Calculated properties

At the r2SCAN level, SnGe (C2/m, no. 12) ((010) biaxial strain, ε = -2.4%) shows a maximum first-shell bond length around germanium of 2.555 Å.